Calculated properties

## carbon dioxide (P4<sub>2</sub>/mnm), at 2 GPa
HSE06+D3 results
remark: doubtful: two programs disagree under rVV10
relative volume change: -14.84 %